Task: estimate the DFT (r2SCAN) result for La₃GaSi₃ in Imm2, #44.
Answer: ΔE_hull 7 meV per atom, cohesive energy 4.89 eV/atom, DOS at the Fermi level 0.46 per eV per atom, bare electronic specific heat coefficient γ 7.49 mJ/(mol K²) and density 5.52 g/cm3

Q: What does DFT (r2SCAN) give for Mg2PtGaO6 in R3?
A: The ΔE_hull is 97 meV per atom, the cohesive energy is 4.74 eV/atom, the DOS at the Fermi level is 0.36 per eV per atom, the bare electronic specific heat coefficient γ is 8.6 mJ/(mol K²), the density is 6.66 g/cm3 and the spin-orbit-corrected formation energy per atom is -1.860 eV/atom.

Q: What does PBEsol+DMFT give for MoPt₅Cu₄ in P4/mmm, #123?
A: The Sommerfeld coefficient γ is 17.30 mJ/(mol K²).

Task: estimate the r2SCAN+rVV10 result for Sr2IrZn in R3m.
Answer: ΔE_hull 0.0 meV per atom, cohesive energy 3.60 eV/atom, DOS at the Fermi level 0.83 per eV per atom, bare electronic specific heat coefficient γ 7.80 mJ/(mol K²), density 5.62 g/cm3 and spin-orbit-corrected formation energy per atom -0.284 eV/atom

Task: estimate the r2SCAN+rVV10 result for Cs₂MnTe₂ in Ibam, #72.
Answer: isochoric molar heat capacity at 50 K 80.5 J/(mol K), isochoric molar heat capacity at 100 K 107.5 J/(mol K), isochoric molar heat capacity at 200 K 119.5 J/(mol K), isochoric molar heat capacity at 298 K 122.5 J/(mol K), isochoric molar heat capacity at 600 K 124.0 J/(mol K) and isochoric molar heat capacity at 1000 K 124.5 J/(mol K)

Task: estimate the DFT (r2SCAN) result for NiCuIn₄ in P4/mmm, #123.
Answer: ΔE_hull 0.0 meV per atom, cohesive energy 3.16 eV/atom, DOS at the Fermi level 0.35 per eV per atom, bare electronic specific heat coefficient γ 5.04 mJ/(mol K²) and density 8.01 g/cm3

Task: estimate the DFT (r2SCAN) result for CaMnCuAs₂ in I4̄m2, #119.
Answer: ΔE_hull 62 meV per atom, cohesive energy 3.68 eV/atom, DOS at the Fermi level 0.21 per eV per atom, bare electronic specific heat coefficient γ 2.45 mJ/(mol K²) and density 5.33 g/cm3

Q: What does r2SCAN, harmonic, at constant volume give for AgInS₂ in R3̄m, #166 (element: Ag)?
A: The r²SCAN-calculated harmonic lattice heat capacity Cv at 298 K is 94.8 J/(mol K).